formula	space group	system	functional	remark	result
HfRh3 on AlN(0001)	-	-	DFT (r2SCAN)	-	interface energy E_int 2.05 J/m^2
K2NaAlP2(101) slab	No. 72	terminated by P over K2NaAl, from the bulk band edges	r2SCAN+rVV10	-	CBM depth below vacuum 1.4 eV
Co2SnP	No. 59	-	DFT (r2SCAN)	-	density of states at the Fermi energy including spin-orbit interaction 0.42 per eV per atom
HgCdS2	No. 33	-	r2SCAN and r2SCAN+rVV10	-	highest LO frequency of the IR-active modes 298 cm-1
CsPdBr3	C2/m	+1.5% biaxial strain in the (100) plane	DFT-PBEsol	-	wavenumber of the lowest-lying optical phonon at the Brillouin zone centre (negative if imaginary) 19.68 cm-1
HfRhSn	No. 216	-	DFT (r2SCAN)	-	ΔH_f -0.7 eV/atom
YbSi2O2N2	No. 1	-	DFT (r2SCAN)	-	5d orbital population per Yb atom (occupied states) 0.8; centroid of the occupied Yb 5d PDOS (E_VBM = 0) -7.15 eV; 4f orbital population per Yb atom (occupied states) 13.9; centroid of the occupied Yb 4f PDOS (E_VBM = 0) -0.11 eV; 3p orbital population per Si atom (occupied states) 1.0; centroid of the occupied Si 3p PDOS (E_VBM = 0) -8.80 eV
GaAl3AsSb3	No. 38	under 1 GPa	hybrid DFT (HSE06)	-	calculated minimum direct energy gap 0.551 eV
Mn3Pt	No. 59	-	r2SCAN + spin-orbit coupling	-	magnetocrystalline anisotropy constant 1.84 MJ/m³; magnetocrystalline anisotropy energy 0.22 meV per magnetic atom
magnesium zirconate	No. 148	-	DD-r2SCANH with spin-orbit coupling	-	DD-r2SCANH minimum direct gap minus fundamental gap 0.02 eV
In2GeS4	No. 62	-	DFT (r2SCAN)	-	ΔH_f -0.6 eV/atom
La3ZnAlS7	No. 173	-	DFT (r2SCAN)	signs depend on the cell's orientation	EO coefficient r33 0.77 pm/V; EO coefficient r13 -0.70 pm/V; EO coefficient r51 0.32 pm/V; EO coefficient r41 -0.16 pm/V
calcite-type nickel carbonate	-	-	DFT (r2SCAN)	in its own antiferromagnetic order	magnetic moment 0.0 Bohr magnetons per atom
YSc2Ag	No. 71	-	DFT (r2SCAN)	-	principal component of the electric field gradient at the silver site -3.03 ×10²¹ V/m²; η of the EFG at Ag 0.81
ZnBeSi2N4	I-4	-	DFT (r2SCAN)	-	VB1–VB2 splitting 0.13 eV
CuNiPtS4	No. 74	-	DFT (r2SCAN)	-	copper 3d density of states at the Fermi energy per eV per copper atom 0.16; nickel 3d density of states at the Fermi energy per eV per nickel atom 0.39; platinum 5d density of states at the Fermi energy per eV per platinum atom 0.054; sulfur 3p density of states at the Fermi energy per eV per sulfur atom 0.25
Hf6ON	No. 148	-	DFT (r2SCAN)	-	mean Hf Bader volume 19.4 Å3; mean O Bader volume 10.0 Å3; mean N Bader volume 11.3 Å3
LiPa8S17	No. 12	-	DFT (r2SCAN)	-	calculated band gap E_g 0.0 eV
MgAl2O4	Cmcm	(001) surface, ending in O over Al, from the bulk band edges	hybrid DFT (HSE06)	-	CBM depth below vacuum 1.1 eV
AgCuSnTe3	P21/m	(102) surface	r2SCAN+rVV10	-	vacuum work function 5.1 eV
Ca6Si2O	No. 14	-	DFT (r2SCAN)	-	number of electrons outside the atoms per formula unit 0.98
Na3PtRh3O8	No. 166	-	DFT (r2SCAN)	-	calculated band gap E_g 1.7 eV
HfCoSn	P-62m	-	DFT (r2SCAN)	-	nearest-neighbour Co–Sn distance 2.59 Å; nearest-neighbour Hf–Co distance 2.80 Å
InVF2	No. 166	-	r2SCAN+U+rVV10	-	ΔH_f -2.0 eV/atom